Calculated properties

crystal  symmetry  case  method  remark  result
MoMnCo2  P4/mmm  -  r2SCAN  -  Re(ε) at 633 nm 13; imaginary relative permittivity (2nk) at 633 nm 27
Pnma NiSi(001) on P2/c InNbO4(010)  -  -  r2SCAN+rVV10  -  shortest nearest-neighbor distance across the interface 1.69 angstrom; interface dipole 1.28 eV
CdCo2O4 spinel  -  (100) surface plane, non-spin-polarized  r2SCAN+U  -  valence band maximum below the vacuum level 5.33 eV
Mg3Nb6O11  P-3m1, #164  holes  HSE06 + SOC  -  thermoelectric power (TEP) at 600 K with doping of 1e+18 per cubic centimetre 732 μV/K; thermoelectric power (TEP) at 600 K with doping of 1e+19 per cubic centimetre 534 μV/K; thermoelectric power (TEP) at 600 K with doping of 1e+20 per cubic centimetre 340 μV/K; thermoelectric power (TEP) at 600 K with doping of 1e+21 per cubic centimetre 165 μV/K
Ba4Fe3PbO12  Im-3m, #229  Ba-site La, on 1 of 8 sublattice sites  r2SCAN  doubtful  spin polarization ratio near the Fermi energy 74.94 %
SrSnF6  P312, #149  -  r2SCAN  -  lattice constant a 5.453 angstrom; unit-cell parameter c 5.320 angstrom; density 3.883 g cm⁻³; average nearest-neighbor distance 2.029 angstrom
C18H14Cl2N2Pd  C2/c, #15  -  r2SCAN+rVV10  -  computed band gap 2.52 eV
NiRh5Ir6  Immm  -  r2SCAN  -  DOS at EF with SOC 1.14 per eV per atom; E_coh with spin-orbit coupling 5.77 eV atom⁻¹
SrHfS3  P2_1/m, #11  -  HSE06  -  computed Eg^dir 1.85 eV; bandgap calculated with spin–orbit coupling (SOC) 1.83 eV; computed spin-orbit-corrected direct band-gap energy 1.85 eV
ErMoO4Cl  C2/m, #12  antisite Cl on the O sublattice, Wyckoff position 8j (0.2, 0.31, 0.15)  r2SCAN with HSE06 band edges  further charges may be stable; 4f levels left out  ε(+1/0) − Ev 2.36 eV; Ec − ε(+1/0) 1.40 eV
ScB12H12  C2/c, #15  -  r2SCAN  -  distance to the convex hull 0.0 meV per atom; cohesive energy (E_coh) 4.53 eV atom⁻¹; density 1.31 g cm⁻³
La2SiP4  P2_1/m, #11  -  r2SCAN  -  second-order elastic constant C11 97.9 GPa; second-order elastic constant C12 33.6 GPa; second-order elastic constant C13 40.1 GPa; second-order elastic constant C22 135 GPa; second-order elastic constant C23 43.1 GPa; second-order elastic constant C33 96.6 GPa